formula, symmetry, case, method, remark, result
ZnGa₃ON₃, P1, "S incorporated on the N sublattice, lattice site 1a (0.15 0.33 0.44), host decomposition products as atomic reservoirs", r²SCAN with HSE06 band edges, further charges may be stable, defect formation energy of the 0 charge state for EF at the valence band edge 2.47 eV
Nb3CrGa2C2, P3m1, -, r2SCAN, -, free-carrier plasma frequency 3.19 eV; rms electron group velocity at EF 3.67 ×10⁵ m/s; ρ0λ product 20.5 ×10⁻¹⁶ Ω m²; smallest intraband plasma frequency 1.59 eV; largest intraband plasma frequency 3.74 eV; ρ0λ along the best axis 15.3 ×10⁻¹⁶ Ω m²
Y2Pd2Ga3, C2/m, -, r2SCAN, -, C46 -4.7 GPa
LiAg(BF4)2, P-3m1, -, r2SCAN, -, B–F nearest-neighbor distance 1.39 Å; Li–F nearest-neighbor distance 2.00 Å; Ag–F nearest-neighbor distance 2.57 Å
ordered Ba₀.₁₈₇₅Sr₀.₇₅Ca₀.₀₆₂₅, P4/mmm, -, r2SCAN, -, cohesive energy per atom 1.85 eV atom⁻¹; mass per unit volume 2.68 g/cm3
AgCoO₂, P6₃/mmc, "Cd incorporated on the Ag sublattice, Wyckoff site 2a, (x, y, z) = (0, 0, 0), atomic chemical potentials minimizing the defect formation energy", r²SCAN with HSE06 band edges, further charges may be stable, defect formation energy at mid-gap 0.80 eV
Zn₂SnSiAs₄, I4̄, Ni incorporated on the Sn sublattice, r²SCAN with HSE06 band edges, further charges may be stable, zero-phonon energy for hole capture at a centre of charge -2 0.94 eV; relaxation energy for hole capture in charge state -2 0.10 eV; average phonon energy ⟨ħω⟩ for hole trapping at a defect of charge -2 23 meV; lower bound on the Huang–Rhys factor S for hole capture in charge state -2 4.4; classical hole capture barrier (q = -2) 1.70 eV; peak photon energy emitted if hole capture by the -2 charge state is radiative 0.83 eV
Sr₃AsN, C2/m, -, r²SCAN+rVV10, -, formation energy per atom -1.08 eV atom⁻¹
Cs₃CaSn₂Br₉, P3̄m1, -, r²SCAN+rVV10, -, average volume per atom 38.0 Å³ per atom
Fe3B, I-42m, -1.5% biaxial strain in the (001) plane, HSE06, -, electronic density of states near the Fermi level (within about 0.4 eV) 0.308 states/eV per atom; spin polarisation near the Fermi level -26.72 %; largest single-site spin moment (m_max) 2.816 μB
LaYPdCu, F4̄3m, "(110)-oriented surface, film thickness 5.0 Å", optPBE-vdW, doubtful: it includes the strain energy of another functional's geometry, E_surf 0.89 J/m²
Ba₃Ga₄Ge₂, C2/m, -, r2SCAN, -, "ε″ (interband, 3 eV) 12; ε″ (interband, 5 eV) 7.6"